SevenNet-0 (machine-learned potential) predicts that ZnMoN$_{2}$ (No. 187) has a formation energy per atom of 0.0 eV atom⁻¹.

r2SCAN+U predicts that CoF$_{3}$ (No. 127) has an in-plane electron effective mass m*$_{ab}$ of 20 m0.

r2SCAN+rVV10 shifted to the HSE06 gap predicts that C12H12CuN8 (P-1) has a refractive index for 589 nm light polarised at an angle of 36° to the b-axis of 1.63, a refractive index for 589 nm light polarised at an angle of 65° to the b-axis of 1.98 and a n at 589 nm along the indicatrix axis 24° from the crystallographic c axis of 2.22.

DFT (r2SCAN) gives Ba$_{2}$Pd$_{6}$InBi (No. 12) an optical dielectric constant (real part, 633 nm) of 1.7 and an imaginary permittivity ε″ at 633 nm of 20.